At the DFT (r2SCAN) level, Ti₄Ta₂Sn₃C₃ (space group C2/c) shows an average volume of titanium atoms by Bader partitioning of 9.8 Å³, an average volume of tantalum atoms by Bader partitioning of 14.3 Å³, an average volume of tin atoms by Bader partitioning of 24.7 Å³ and an average volume of carbon atoms by Bader partitioning of 12.9 Å³.
At the DFT (r2SCAN) level, Mn₂CoB₂ (space group Cmmm) shows a V/N of 9.2 A^3/atom.
At the r2SCAN and r2SCAN+rVV10 level, La₃AsS₆ (space group Cmc2₁) shows a low-frequency dielectric constant of 13.4.
According to DFT (r2SCAN), TaNi₂Au (space group I4̄m2) has an elastic stiffness constant C11 of 263 GPa, an elastic stiffness constant C12 of 231 GPa, an elastic stiffness constant C13 of 182 GPa, an elastic stiffness constant C33 of 327 GPa, an elastic stiffness constant C44 of 96.8 GPa and an elastic stiffness constant C66 of 96.7 GPa.
In the lab, BiI3 (R-3) shows a band gap of 1.73 eV. According to hybrid DFT (HSE06), rhombohedral bismuth iodide (structure from r2SCAN with the rVV10 vdW correction) has a calculated bandgap of 3.07 eV.
According to r2SCAN+rVV10, (H₃O)(HF)F (space group P2₁/c) has an E_hull of 0.0 meV per atom, a cohesive energy Ec of 3.46 eV atom⁻¹ and a density of 1.82 g cm⁻³.
According to r2SCAN+rVV10, RbMnNpS₄ (space group P2₁/m) has a transport spin polarization of 100 %.
At the r2SCAN+rVV10 level, PtSnO₄(CO₂) (space group P2/m) shows a formation enthalpy of -1.27 eV atom⁻¹.
At the DFT (r2SCAN) level, Ni₃RuSi₂ (space group Pmc2₁) shows a calculated bandgap of 0.00 eV.
According to DFT (PBEsol), AlB2 (space group P6/mmm) (+1% uniaxial strain along [0001]) has a V/N of 8.5 A^3/atom.
According to PBE0, a complex of fluorine substituting for oxygen and calcium substituting for aluminum (F_O–Ca_Al) in α-aluminium oxide has a (+1/+2) defect level above the top of the valence band of 0.66 eV, a (0/+1) defect level above the top of the valence band of 1.06 eV and a (-2/0) defect level above the top of the valence band of 8.03 eV.
At the HSE06 with spin–orbit coupling level, lanthanum pentaphosphide (space group P2₁/m) shows a Seebeck coefficient along the most conductive principal axis at 300 K without doping of -77 μV/K, a Seebeck coefficient along the most conductive principal axis at 600 K without doping of -106 μV/K, a Seebeck coefficient along the most conductive principal axis at 900 K without doping of -97 μV/K, an intrinsic thermopower along the second most conductive direction at 300 K of 478 μV/K, an intrinsic thermopower along the second most conductive direction at 600 K of 203 μV/K and an intrinsic thermopower along the second most conductive direction at 900 K of 112 μV/K.
According to r2SCAN+U, Mg₂VO₂(BO₃) (space group Pbam) has a n(V 3d) per atom summed over filled states of 3.1, a barycentre of the filled part of the V 3d band referenced to the valence band edge Ev of -2.37 eV, a n(B 2p) per atom summed over filled states of 1.0, a barycentre of the filled part of the B 2p band referenced to the valence band edge Ev of -6.51 eV, a n(O 2p) per atom summed over filled states of 5.2 and a barycentre of the filled part of the O 2p band referenced to the valence band edge Ev of -4.52 eV.
At the DFT (r2SCAN) level, Cu₅Si₃ (space group P1) (ISPIN = 1) shows a formation enthalpy of 0.09 eV atom⁻¹.
According to r2SCAN with HSE06 band edges, WGe₂/InAs(001) (remark: this method failed a lab check: a barrier's change between two contacts on one III–V crystal; this method failed a lab check: a barrier's change between two nitrides or other such compounds on Si or Ge) has a Schottky barrier Φn of -0.41 eV and a Schottky barrier Φp of 0.66 eV.
According to r2SCAN with independent particles and HSE06's gap, at long wavelengths, K3GaF6 (space group Fm-3m) has an independent-particle birefringence Δn in the long-wavelength limit of 0.000 and a n(0) (IPA) of 1.40.
At the r2SCAN+D3(BJ) level, TiSnS₃Te (space group P3m1) shows a lowest zone-center optical phonon frequency (negative if imaginary) of 22.31 cm⁻¹.
At the DFT (r2SCAN) level, ZrGe/AlN(0001̄) shows an interfacial energy of 2.33 J/m2.
According to r2SCAN+rVV10, a-In₀.₆₄Ge₀.₃Sn₀.₀₆O₁.₆₈ (remark: a learned potential made the glass; this method failed its lab check; its conductivities tend to be low) has a 600 K thermal conductivity by the Allen-Feldman (AF) method of 0.801 W/(m K).
At the DFT (PBEsol) level, CuIrAl₁₀ (space group Pmmm) (periodic 2/2 multilayer) shows a V/N of 15.3 A^3/atom.
According to r2SCAN+rVV10, C₂₁H₁₆O₂S (space group P1) has an average volume of carbon atoms by Bader partitioning of 10.5 Å³, an average volume of hydrogen atoms by Bader partitioning of 6.6 Å³, an average volume of oxygen atoms by Bader partitioning of 16.1 Å³ and an average volume of sulfur atoms by Bader partitioning of 24.2 Å³.
At the hybrid DFT (HSE06) level, Cs₃KNa₂Bi₂ (space group P3m1) shows a calculated bandgap of 0.54 eV.
According to r2SCAN+rVV10, C₁₁H₁₄N₂O₄ (space group P2₁) has an elastic stiffness constant C44 of 11.0 GPa, an elastic stiffness constant C55 of 8.1 GPa, an elastic stiffness constant C66 of 5.6 GPa, an elastic stiffness constant C15 of 0.5 GPa, an elastic stiffness constant C25 of -3.0 GPa and an elastic stiffness constant C35 of -3.4 GPa.
According to r2SCAN with HSE06 band edges, Te vacancy in Be5Te3Se2 (space group I-4m2) (site 4f at 0 0.5 0.64, in the growth that favours it most) has a formation energy at the VBM for charge state +2 of 1.08 eV, a formation energy at the VBM for charge state +1 of 2.22 eV, a formation energy at the VBM for charge state 0 of 3.50 eV, a formation energy at the VBM for charge state -1 of 5.91 eV, a formation energy at the VBM for charge state -2 of 8.34 eV and a formation energy at the VBM for charge state -3 of 11.88 eV.
At the HSE06, as a correction to r2SCAN+rVV10 level, the (0001) face of disodium dichromate (space group P3̄) shows a surface IP (HSE06) of 9.55 eV and a surface electron affinity χ calculated with HSE06 of 6.68 eV.
At the r2SCAN with HSE06 band edges level, Bi vacancy in Hf3Ni4Bi4 (space group I-42m) (site 4e at 0 0 0.27) (remark: further charges may be stable) shows a zero-phonon line for hole capture in charge state 0 of 0.34 eV, a relaxation energy E_rel (hole capture, initial charge 0) of 0.11 eV, an avg. phonon energy (h⁺ capture at q = 0) of 12 meV, a lower bound on the Huang–Rhys factor S for hole capture in charge state 0 of 9.1, a ΔEb (classical, nonradiative hole capture, q = 0) of 0.11 eV and a PL peak position for radiative hole capture by the 0 charge state of 0.22 eV.
At the r2SCAN+U level, MgNiO3 (space group R-3) shows a shortest Ni–O distance of 1.86 angstrom and a shortest Mg–O distance of 1.99 angstrom.
At the ensemble Monte Carlo (on r2SCAN's valleys corrected by HSE06, with an input set by hand) level, iridarsenite (iridium diarsenide) (space group P2₁/c) (bands: hse06, direction: fastest, kelvin: 300, field: 100, length: 50, mass: 0.5) (remark: with an input chosen by hand, still rising where the simulation ends) shows a maximum of the electron velocity–field curve of 0.47 10⁷ cm/s.
According to PET-OMAD-S (machine-learned potential), CuIn₃Sb₂Te₂ (space group P4̄m2) has a bulk modulus K of 45 GPa.
At the DFT (r2SCAN) level, BaOsO5 (space group Imm2) shows a V/N of 18.4 A^3/atom.
According to hybrid DFT (HSE06), ScIn2Ga2N5 (space group R3m) has a lowest zone-center optical phonon frequency (negative if imaginary) of 56.62 cm⁻¹.
According to TPSS, a neutral interstitial neon atom (Neᵢ) in RbGaSbH (space group P3m1) (vs. pure elements, 36 atoms/cell) (remark: doubtful: it includes the strain energy of another functional's geometry) has an energy of formation of 0.80 eV.